[r²SCAN] orthorhombic ordered Ga0.5Al0.5N [Pmc2_1], T = 300 K: heat-carrier mean free path (median) = 660 nm, median phonon group velocity (heat-carrying modes) = 4.7 km s⁻¹, median lifetime of the phonons responsible for heat conduction = 120 ps
[PBEsol on HSE06 bands + spin-orbit coupling] γ-Mg2GeO4, valence-band holes: total density-of-states effective mass at 300 K = 5.4 mₑ, effective density of states (300 K) = 32 ×10¹⁹ per cm³, modelled thermoelectric power at 1 × 10¹⁸ carriers/cm³ and 300 K = 680 μV/K, PF_max (model, 300 K) = 17 μW/(cm K²), clamped-ion dielectric permittivity ε(∞) = 3.10, εs = 8.2
[r2SCAN+U] trigonal MnSrSeO6 [P312], T = 300 K: median phonon group velocity (heat-carrying modes, κ_max direction) = 2.4 km s⁻¹, median phonon lifetime (heat-carrying modes, κ_max direction) = 10 ps
[r2SCAN+rVV10] CdSe1−xTex (x = 0.5) [P6_3mc], random solid solution: mean separation between nearest-neighbor cadmium and selenium atoms = 2.66 Å, mean separation between nearest-neighbor cadmium and tellurium atoms = 2.81 Å
[r²SCAN] Ca2Pd2Al3 [C2/m]: DOS at EF = 0.36 per eV per atom
[RPBE] Co4Pt5 [I4/mmm], (301) surface: DFT-RPBE adsorption energy Ead of molecularly adsorbed H2O = -0.26 eV
[r²SCAN] cubic Sn4Co4Sr3 [I-43m]: average volume per atom = 23 A^3/atom
[r2SCAN + spin-orbit coupling] Co2Pt3Cu [P4/mmm]: spin-only magnetisation = 0.76 T
[LDA] AgCu4Sn [F-43m], Pb substituting for Sn, 1 in 4: density of states N(E) averaged over approximately EF ± 0.4 eV = 0.369 states/eV per atom
[HSE06] Pt2VS6 [P-1]: computed Eg (monolayer) = 1.11 eV
[r²SCAN] trigonal Zn2Ag2Ca3P4 [P-3m1]: Λ50 at 300 K (phonon BTE, r2SCAN) = 14.9 nm, relative weight of four-phonon processes in the scattering of heat-conducting phonons at 300 K (r2SCAN Boltzmann transport) = 10.1 %
[r2SCAN shifted to the HSE06 gap] monoclinic LaP5 [P2_1/m]: refractive index extrapolated to infinite wavelength = 3.37, clamped-ion dielectric permittivity ε(∞) = 11.3, optical constant n at 589 nm = 3.85, static electronic birefringence = 0.155, birefringence value (Δn) at λ = 589 nm = 0.120, direct optical absorption onset E_onset at 1 μm⁻¹ = 0.91 eV
[r²SCAN] cubic AgCu4Yb [F-43m]: volume-specific absorption cross-section σ_abs/V of a small sphere in H₂O (400–700 nm) = 23 μm²/μm³, volume-specific absorption cross-section σ_abs/V of a small sphere in H₂O (700–1350 nm) = 4.4 μm²/μm³
[PET-MAD-S 1.6 (machine-learned potential)] trigonal Al2Hg2MgBa [P-3m1]: bulk modulus B = 53 GPa
[r2SCAN+rVV10 and r2SCAN] tetragonal Ga2GeTe [I-42d]: electron Fröhlich coupling constant = 0.061, electron-polaron binding energy Eb = 1.4 meV, e⁻ polaron eff. mass = 0.048 mₑ, Fröhlich α (holes) = 0.145, hole polaron binding energy = 3.4 meV, polaronic hole mass = 0.25 mₑ
[MS1] ZrTi3N4 [I4/mmm], C substituting for N (next to 4 Ti and 2 Zr), 1 in 16 (remark: doubtful: it includes the strain energy of another functional's geometry): substitutional energy = 1.5 eV
[r²SCAN] orthorhombic RhNi4Fe [Amm2]: average volume per atom = 11 A^3/atom
[r²SCAN] monoclinic Cr3VAs4 [P2/m]: d(log moment)/d(log volume) = 0.85, bulk modulus (K) = 105 GPa
[r²SCAN] tetragonal Zn2Mg6Ba [P4/mmm]: formation enthalpy = -0.1 eV/atom
[r²SCAN] cubic PtMoVTi [F-43m]: unscreened free-electron (Drude) plasma energy = 3.43 eV, lowest bulk plasmon energy = 13.44 eV, percentage of solar radiation absorbed by an opaque slab = 38 %, luminous transmittance T_lum for a 10 nm thin film = 9 %, interband ε2 averaged over 800–2500 nm = 41
[r²SCAN] hexagonal ReB [P6_3/mmc]: average volume per atom = 10 A^3/atom
[PBEsol] orthorhombic Sc3YAs3S [Amm2]: density of states N(E) averaged over approximately EF ± 0.4 eV = 0.250 states/eV per atom, polycrystalline shear modulus in the Voigt-Reuss-Hill approximation = 61.31 GPa, modulus of elasticity (Hill average) = 150.8 GPa, frequency of the highest optical mode at Γ in the computed cell = 289.7 1/cm, mixing energy relative to Sc4As3S and Y4As3S in the Cmmm structure = 11.82 meV/atom, Hill-averaged Poisson ratio = 0.230
[LDA] trigonal Sn3Ge8C [P3m1]: softest optical mode frequency at q = 0 (negative if unstable) = 31.98 1/cm
[r2SCAN+rVV10] C12H8CdN2O4S [P-421m] (remark: has imaginary modes; without LO-TO splitting): highest phonon wavenumber at q = 0 (without LO–TO splitting) = 3216 1/cm